Simulation summary

formula  symmetry  functional  result
Zr3GeO8  I-42m, tetragonal  GGA-PBEsol  volume of the unit cell (24 atoms) 261.0 Å³; volume per atom 10.88 Å³
CuAg3  Pm-3m, cubic  r²SCAN+SOC  unit cell volume (Z = 1) 63.43 Å³
KCuFeSe2  Cccm  r²SCAN+rVV10  unit cell volume 429.8 Å³; number of formula units Z 4
Ta2CrOs  P4/mmm  r²SCAN  unit cell volume (4 atoms) 61.07 Å³
CoPdNi2  P4/mmm, tetragonal  r²SCAN+rVV10  cell volume (Z = 1) 47.12 Å³; volume per atom 11.78 Å³
Ni2Cu2InGa  P-6m2, hexagonal  GGA-PBE  cell volume V 81.44 Å³; number of atoms in the cell 6; volume per atom 13.57 Å³
δ-niobium nitride  -  GGA-PBE  volume of the conventional unit cell (8 atoms) 86.30 Å³; volume per atom 10.79 Å³
Pd5Se8  F-43m, cubic  r²SCAN  cell volume V (52 atoms) 1154 Å³
defect chalcopyrite cadmium gallium telluride  -  PET-MAD-S 1.6 (machine-learned potential)  cell volume 457.3 Å³; number of formula units Z 2
Ra2Ag3CuSn2S8  P1  r²SCAN+rVV10  unit cell volume 406.4 Å³; number of formula units Z 1
silver iodate  Pnma, orthorhombic  r²SCAN  unit cell volume 308.0 Å³; number of formula units Z 4
potassium bromide  R3m, rhombohedral  MS0  cell volume V (hexagonal axes, Z = 6) 440.7 Å³
HfNb2N3  I4/mmm  GGA-PBE  unit-cell volume (12 atoms) 134.1 Å³; volume per atom 11.18 Å³
La6InSb2Te3  C2/m, monoclinic  r²SCAN+rVV10  unit-cell volume (24 atoms) 828.2 Å³
Mn2Cr2Te5  R-3m, rhombohedral  r²SCAN+rVV10  cell volume V (hexagonal axes, Z = 3) 672.0 Å³
GaAlB2P4  Amm2, orthorhombic  GGA-PBEsol  volume of the conventional unit cell 249.2 Å³; number of formula units Z 2
Ag2Au  I4/mmm, tetragonal  PET-OMat-S (machine-learned potential)  unit cell volume (Z = 2) 106.9 Å³
zirconium titanate  Pc, monoclinic  PET-OMat-S (machine-learned potential)  cell volume 134.6 Å³; number of atoms in the cell 12
ZrRhPtAu  Pmmm  SCAN+rVV10  volume of the conventional unit cell (4 atoms) 63.63 Å³
YGa2  P6/mmm, hexagonal  revPBE  unit cell volume 64.77 Å³; number of atoms in the cell 3
HgZn3SeTe3  R3m, rhombohedral  PBEsol+D3(BJ)  unit-cell volume (hexagonal axes) 666.8 Å³; number of formula units Z 3
Pb4Zn2S3Se3  C2/m, monoclinic  GGA-PBEsol  volume of the unit cell 574.7 Å³; number of formula units Z 2; volume per atom 23.95 Å³
PbSi4C5  R3m, rhombohedral  GFN1-xTB (tight binding)  volume of the conventional unit cell (hexagonal axes) 370.1 Å³; number of atoms in the cell 30; volume per atom 12.34 Å³
Cs2SrBe2F8  R-3m, rhombohedral  SevenNet-0+D3(BJ) (machine-learned potential)  unit cell volume (hexagonal axes, 39 atoms) 627.4 Å³